| compound | space group | case | functional | remark | result |
|---|---|---|---|---|---|
| rhombohedral In5Al3P4Sb4 | R3m | -0.8% biaxial strain in the (0001) plane | HSEsol | - | computed bandgap energy 0.25 eV |
| orthorhombic K2MoOS3 | Pnma | - | r²SCAN+rVV10 | - | EFG tensor eigenvalue V_zz for Mo -2.73 ×10²¹ V/m²; asymmetry parameter of the electric field gradient at Mo 0.59; magnitude of the Mo quadrupole coupling constant 1.45 MHz; max. NQR freq. (Mo) 0.411 MHz; EFG tensor eigenvalue V_zz for O -0.085 ×10²¹ V/m²; asymmetry parameter of the electric field gradient at O 0.12 |
| monoclinic Ba6RhAs2Cl3 | C2/m | - | r²SCAN+rVV10 | - | minimum Ba–Rh interatomic distance 3.06 angstrom; minimum Ba–As interatomic distance 3.20 angstrom; minimum Ba–Cl interatomic distance 3.33 angstrom |
| tetragonal CuBO2 | I-42d | electrons in the conduction band | r²SCAN with spin–orbit coupling | The undoped crystal's own electrons and holes change the coefficient by 10 μV/K or more up to 10¹⁸ per cm³ at 900 K, and the second set's often at heavier doping and lower temperature too. Those values hang on the gap, and on giving electrons and holes the same relaxation time. r2SCAN usually makes a gap too narrow. HSE06 gives these bands a gap of 2.85 eV | S (900 K, doping 1e+18 cm⁻³) -525 μV/K; S (900 K, doping 1e+19 cm⁻³) -359 μV/K; S (900 K, doping 1e+20 cm⁻³) -174 μV/K |
| rhombohedral AlCrO3 | R-3 | at 600 K | r²SCAN+U | - | ω at 50% κ_ph accumulation (100 nm grains) 168 cm^-1; ω at 90% κ_ph accumulation (100 nm grains) 391 cm^-1 |
| monoclinic Mg8PdZn3 | P2 | - | r2SCAN meta-GGA | - | electronic density of states at the Fermi level N(E_F) 0.34 per eV per atom |
| Mg4TiN4 | Cmcm | - | r2SCAN meta-GGA | - | density 3.05 g/cm3; energy above the convex hull of competing phases 123 meV per atom; cohesive energy (E_coh) 4.49 eV per atom |
| monoclinic K2Cu2USe4 | C2/m | - | r²SCAN+rVV10 | - | enthalpy of formation -1.17 eV per atom |
| monoclinic YAg2GeSe4 | Cm | - | r2SCAN meta-GGA | - | C_abs/V of a small sphere in water (400–700 nm) 6.6 μm²/μm³; C_abs/V of a small sphere in water (700–1350 nm) 11 μm²/μm³ |
| cubic Mg4Te3Se | P-43m | - | r²SCAN+rVV10 | - | V/N 31.4 Å^3/atom |
| orthorhombic Y2In12Sn10PTe23 | Imm2 | - | r²SCAN+rVV10 | - | enthalpy of formation -0.44 eV per atom |
| tetragonal AlGaN2 | P-4m2 | 4 + 4 superlattice | evGW0@r²SCAN | - | computed bandgap energy 4.22 eV |